DFT results

ZIS (space group I4̄2d) | r²SCAN+rVV10 | magnetic moment: 0.00 μ_B/atom
FeMgLa₂O₆ (space group C2/m) | r²SCAN+U | magnetic moment: 0.00 μ_B/atom
Pb₂AcNa (space group Fm3̄m) | r²SCAN+rVV10 | magnetic moment: 0.00 μ_B/atom
Tl₃AuPd₄Se₂ (space group I4/mmm) | r²SCAN+rVV10 | magnetic moment: 0.00 μ_B/atom
SmTlPb2 (space group P4/mmm) | DFT (PBEsol) (remark: 4f moments left out) | magnetic moment: 0.00 μ_B/atom
ZrSm₃Sb₅ (space group P6₃/mcm) | DFT (r2SCAN) (remark: 4f moments left out) | magnetic moment: 0.00 μ_B/atom
lithium iron(III) oxide (space group P4₁2₁2) | r²SCAN+U | magnetic moment: 0.00 μ_B/atom
NaIOF₄ (space group I4) | DFT (r2SCAN) | magnetic moment: 0.00 μ_B/atom